Simulation summary

* Cu2CdSnTe2Se2 (space group Fmm2, no. 42), holes: r²SCAN + spin-orbit coupling (remark: The undoped crystal's own electrons and holes change the coefficient by 10 μV/K or more up to 10¹⁹ per cm³ at 300 K, up to 10²⁰ at 600 K and up to 10²⁰ at 900 K, and the second set's often at heavier doping and lower temperature too. Those values, of which some even have their sign reversed, hang on the overlap, and on giving electrons and holes the same relaxation time. r2SCAN can close a real gap. HSE06 gives these bands a gap of 0.39 eV) maximum PF/τ at room temperature 7.2 ×10¹⁰ W/(m K² s), maximum PF/τ at 600 K 27 ×10¹⁰ W/(m K² s), maximum PF/τ at 900 K 49 ×10¹⁰ W/(m K² s)
* LaCuMgSe3 (space group P21/m, no. 11), electrons: HSE06 + spin-orbit coupling maximum S²σ/τ at 600 K for abs(S) ≥ 100 μV/K 9.1 ×10¹⁰ W/(m K² s), maximum S²σ/τ at 900 K for abs(S) ≥ 100 μV/K 17 ×10¹⁰ W/(m K² s)
* Zn4P6N12S (space group I-43m, no. 217), electrons: HSE06 + spin-orbit coupling maximum PF/τ at room temperature 7.6 ×10¹⁰ W/(m K² s), maximum PF/τ at 600 K 24 ×10¹⁰ W/(m K² s), maximum PF/τ at 900 K 40 ×10¹⁰ W/(m K² s)
* C4H6ClLiN2 (space group Pca21, no. 29), electrons: r²SCAN + spin-orbit coupling (remark: The electrons are so heavy that they may hop rather than move in bands, which the calculation assumes) maximum PF/τ at room temperature 3.7 ×10¹⁰ W/(m K² s), maximum PF/τ at 600 K 5.6 ×10¹⁰ W/(m K² s), maximum PF/τ at 900 K 6.7 ×10¹⁰ W/(m K² s)
* BaTi4O9 (space group Pmmn, no. 59), electrons: HSE06 + spin-orbit coupling maximum PF/τ at room temperature 6.7 ×10¹⁰ W/(m K² s), maximum PF/τ at 600 K 14 ×10¹⁰ W/(m K² s), maximum PF/τ at 900 K 19 ×10¹⁰ W/(m K² s)
* SrWN3 (space group P1), holes: r²SCAN + spin-orbit coupling (remark: The undoped crystal's own electrons and holes change the coefficient by 10 μV/K or more up to 10¹⁸ per cm³ at 900 K, and the second set's often at heavier doping and lower temperature too. Those values hang on the gap, and on giving electrons and holes the same relaxation time. r2SCAN usually makes a gap too narrow. HSE06 gives these bands a gap of 1.92 eV) maximum PF/τ at room temperature 18 ×10¹⁰ W/(m K² s), maximum PF/τ at 600 K 25 ×10¹⁰ W/(m K² s), maximum PF/τ at 900 K 24 ×10¹⁰ W/(m K² s)
* Y11Nb3O24 (space group P1, no. 1), electrons: HSE06 + spin-orbit coupling (remark: The electrons are so heavy that they may hop rather than move in bands, which the calculation assumes) maximum PF/τ at room temperature 2.6 ×10¹⁰ W/(m K² s), maximum PF/τ at 600 K 2.1 ×10¹⁰ W/(m K² s), maximum PF/τ at 900 K 1.9 ×10¹⁰ W/(m K² s)
* LuAlO3 (space group Pnma), electrons: HSE06 + spin-orbit coupling maximum PF/τ at room temperature 2.9 ×10¹⁰ W/(m K² s), maximum PF/τ at 600 K 10 ×10¹⁰ W/(m K² s), maximum PF/τ at 900 K 21 ×10¹⁰ W/(m K² s)
* Ta2Rh2GaSb (space group I-42d, no. 122), electrons: r²SCAN + spin-orbit coupling (remark: The undoped crystal's own electrons and holes change the coefficient by 10 μV/K or more up to 10¹⁸ per cm³ at 900 K, and the second set's often at heavier doping and lower temperature too. Those values hang on the gap, and on giving electrons and holes the same relaxation time. HSE06 gives these bands a gap of 1.27 eV) maximum PF/τ at room temperature 7.1 ×10¹⁰ W/(m K² s), maximum PF/τ at 600 K 19 ×10¹⁰ W/(m K² s), maximum PF/τ at 900 K 28 ×10¹⁰ W/(m K² s)
* NbGa3 (space group I4/mmm, no. 139), holes: r²SCAN + spin-orbit coupling (remark: The undoped crystal's own electrons and holes change the coefficient by 10 μV/K or more up to 10²¹ per cm³ at 300 K, up to 10²¹ at 600 K and up to 10²¹ at 900 K, and the second set's often at heavier doping and lower temperature too. Those values, of which some even have their sign reversed, hang on the overlap, and on giving electrons and holes the same relaxation time. HSE06 gives these bands no gap) maximum PF/τ at room temperature 1.9 ×10¹⁰ W/(m K² s), maximum PF/τ at 600 K 5.3 ×10¹⁰ W/(m K² s), maximum PF/τ at 900 K 8.4 ×10¹⁰ W/(m K² s)
* RuGa3 (space group P42/mnm, no. 136), electrons: r²SCAN + spin-orbit coupling (remark: The undoped crystal's own electrons and holes change the coefficient by 10 μV/K or more up to 10¹⁸ per cm³ at 600 K and up to 10²⁰ at 900 K, and the second set's often at heavier doping and lower temperature too. Those values, of which some even have their sign reversed, hang on the gap, and on giving electrons and holes the same relaxation time. HSE06 gives these bands a gap of 0.80 eV) maximum S²σ/τ at room temperature for abs(S) ≥ 100 μV/K 14 ×10¹⁰ W/(m K² s)
* Ge5Te4Se (space group I4/mmm), holes: HSE06 + spin-orbit coupling maximum S²σ/τ at room temperature for abs(S) ≥ 100 μV/K 31 ×10¹⁰ W/(m K² s)
* Sr3As2 (space group Pnma, no. 62), holes: r²SCAN + spin-orbit coupling (remark: The undoped crystal's own electrons and holes change the coefficient by 10 μV/K or more up to 10¹⁸ per cm³ at 900 K, and the second set's often at heavier doping and lower temperature too. Those values hang on the gap, and on giving electrons and holes the same relaxation time. r2SCAN usually makes a gap too narrow) maximum PF/τ at room temperature 4.8 ×10¹⁰ W/(m K² s), maximum PF/τ at 600 K 12 ×10¹⁰ W/(m K² s), maximum PF/τ at 900 K 16 ×10¹⁰ W/(m K² s)
* K2NiF4-type Sr2SnO4 (space group I4/mmm, no. 139), electrons: HSE06 + spin-orbit coupling maximum PF/τ at room temperature 2.5 ×10¹⁰ W/(m K² s), maximum PF/τ at 600 K 6.9 ×10¹⁰ W/(m K² s), maximum PF/τ at 900 K 12 ×10¹⁰ W/(m K² s)
* CaMoO4 (space group C2/m, no. 12), electrons: r²SCAN + spin-orbit coupling maximum PF/τ at room temperature 5.5 ×10¹⁰ W/(m K² s), maximum PF/τ at 600 K 9.0 ×10¹⁰ W/(m K² s), maximum PF/τ at 900 K 9.8 ×10¹⁰ W/(m K² s)
* SrAg2SiSe4 (space group I222, no. 23), electrons: HSE06 + spin-orbit coupling maximum PF/τ at room temperature 2.0 ×10¹⁰ W/(m K² s), maximum PF/τ at 600 K 9.4 ×10¹⁰ W/(m K² s), maximum PF/τ at 900 K 21 ×10¹⁰ W/(m K² s)
* HoNbO4 (space group C2/c), holes: DFT-HSE06 maximum PF/τ at room temperature 9.7 ×10¹⁰ W/(m K² s), maximum PF/τ at 600 K 25 ×10¹⁰ W/(m K² s), maximum PF/τ at 900 K 34 ×10¹⁰ W/(m K² s)
* BaAg2GeS4 (space group I-42m, no. 121), holes: HSE06 + spin-orbit coupling maximum PF/τ at room temperature 4.9 ×10¹⁰ W/(m K² s), maximum PF/τ at 600 K 14 ×10¹⁰ W/(m K² s), maximum PF/τ at 900 K 24 ×10¹⁰ W/(m K² s)
* Cs3BP2 (space group C2/c), holes: HSE06 + spin-orbit coupling maximum PF/τ at room temperature 12 ×10¹⁰ W/(m K² s)
* La3(BO3)S3 (space group P-1, no. 2), electrons: HSE06 + spin-orbit coupling maximum PF/τ at room temperature 5.1 ×10¹⁰ W/(m K² s), maximum PF/τ at 600 K 10 ×10¹⁰ W/(m K² s), maximum PF/τ at 900 K 15 ×10¹⁰ W/(m K² s)
* ZnBeSe2 (space group Pna21, no. 33), holes: HSE06 + spin-orbit coupling maximum S²σ/τ at room temperature for abs(S) ≥ 100 μV/K 5.3 ×10¹⁰ W/(m K² s)